DFT results

NdCu9Al2 in I41/amd | r2SCAN | ε2^inter(3 eV) 8.4 | ε2^inter(5 eV) 6.4
C4H6Mn2O6 in P21/c | r2SCAN+U+rVV10 | average manganese spin moment with its induced spin polarisation included 5 Bohr magnetons
La2RuSi2 in C2/m | HSE06 | computed bandgap energy 0.00 eV
V3SeS in Cmcm | r2SCAN+D3(BJ) (remark: doubtful) | DOS within ~0.2 eV of EF 0.635 states/eV per atom
cubic RbAu(110) grown on tetragonal CuInSe2(110) | r2SCAN+rVV10 with HSE06 band edges | VBO (RbAu − CuInSe2) 0.381 eV | CBO (RbAu − CuInSe2) -0.181 eV
Rb3AuSi4 in Pmmn | r2SCAN shifted to the HSE06 gap | computed onset energy in excess of the band gap Eg 0.26 eV | direct absorption edge (α = 10 μm⁻¹) 1.62 eV | theoretical maximum power conversion efficiency of a 0.5 μm thick solar cell from direct absorption 24.6 %
w-AlN, N interstitial complexed with Ga substituting for Al (N_i–Ga_Al) | PBE0 | complex binding energy (Ga_Al⁰ + N_i³⁺ -> (Ga_Al–N_i)³⁺, energy released on pairing) 0.28 eV | complex binding energy (Ga_Al⁰ + N_i²⁺ -> (Ga_Al–N_i)²⁺, energy released on pairing) 0.18 eV | complex binding energy (Ga_Al⁰ + N_i⁺ -> (Ga_Al–N_i)⁺, energy released on pairing) -0.01 eV | complex binding energy (Ga_Al⁰ + N_i⁰ -> (Ga_Al–N_i)⁰, energy released on pairing) -0.08 eV | complex binding energy (Ga_Al⁰ + N_i⁻ -> (Ga_Al–N_i)⁻, energy released on pairing) -0.06 eV | complex binding energy (Ga_Al⁰ + N_i³⁻ -> (Ga_Al–N_i)³⁻, energy released on pairing) 0.01 eV
SnGeSiO6 in P312 | r2SCAN (remark: signs depend on the cell's orientation) | electronic contribution to the Pockels coefficient r22 -0.10 pm/V | electronic contribution to the Pockels coefficient r41 0.00 pm/V
Cu3Ta13 in Amm2 | PET-MAD-S 1.6 (machine-learned potential) | lowest optical-branch frequency at the BZ center (negative for an imaginary mode) 66.32 1/cm
CsLiPbCl4 in P21/m | r2SCAN+rVV10 | mean atoms-in-molecules (AIM) basin volume for Cs 38.4 Å3 | mean atoms-in-molecules (AIM) basin volume for Li 3.3 Å3 | mean atoms-in-molecules (AIM) basin volume for Pb 23.6 Å3 | mean atoms-in-molecules (AIM) basin volume for Cl 32.9 Å3
ZrSiO4 in I41/amd, O monovacancy complexed with P substituting for Si (V_O–P_Si) | HSE06 | complex binding energy (p-type limit, EF = Ev, energy released on pairing) -0.81 eV | complex binding energy (EF = Ev + Eg/2, energy released on pairing) 0.74 eV | complex binding energy (neutral pair from neutral constituents, energy released on pairing) 1.59 eV
Cu2CdSnTe4(110) in I-42m, terminated by CdSnTe2 over Cu2Te2, from the bulk band edges | HSE06 | surface EA 4.66 eV